Q: What does r²SCAN+rVV10 give for C11H14ClN3O2S (P-1, No. 2)?
A: The average Bader volume of C is 8.7 Å^3, the average Bader volume of H is 5.4 Å^3, the average Bader volume of O is 18.1 Å^3, the average Bader volume of N is 14.0 Å^3, the average Bader volume of S is 23.6 Å^3 and the average Bader volume of Cl is 31.3 Å^3.

Task: estimate the r2SCAN result for ordered Ca5N2Se0.5S1.5 (P1, No. 1) (remark: doubtful).
Answer: harmonic average of the effective mass of holes over crystal directions 1.770 m0

Q: What does r²SCAN shifted to the HSE06 gap+SOC give for PuSrBaO6 (P312, No. 149)?
A: The theoretical absorption threshold measured from the band-gap energy is 0.00 eV, the direct absorption edge (α = 10 μm⁻¹) is 2.83 eV, the optical absorption coefficient for vertical transitions at a wavelength of 589 nm is 0.00 per μm and the η_max of an ideal 0.5 μm thick solar cell (direct transitions only) is 18.2 %.

Q: What does r2SCAN give for CuSrSeF (P4/nmm, No. 129)?
A: The hole effective mass m_h* in the (001) plane is 0.70 m0.

Task: estimate the r2SCAN result for yttrium oxycarbonate (Ama2, No. 40).
Answer: m_h* (∥ a) 1.9 m0, effective hole mass along the crystallographic c axis 2.6 m0 and m_h* along b 6.5 m0

Task: estimate the r²SCAN+SOC result for free holes in AlBeNa3Si2O8 (P2_12_12, No. 18).
Answer: Seebeck coefficient (1e+18 cm⁻³ doping, 300 K) 806 uV/K, Seebeck coefficient (1e+19 cm⁻³ doping, 300 K) 607 uV/K, Seebeck coefficient (1e+20 cm⁻³ doping, 300 K) 408 uV/K and Seebeck coefficient (1e+21 cm⁻³ doping, 300 K) 205 uV/K

Task: estimate the r²SCAN+U result for Cu2BaF6 (C2/m, No. 12).
Answer: Cu quadrupolar coupling constant C_Q (absolute value) 130 MHz and highest ν_NQR(Cu) 64.8 MHz

Task: estimate the HSE06 result for a neutral sulfur-on-selenium antisite defect (next to 3 Cd and 1 Zn) in ordered Cd0.375Zn0.625S0.625Se0.375 (P1, No. 1) (32 atoms per supercell, pure elements as reference).
Answer: energy of formation -0.21 eV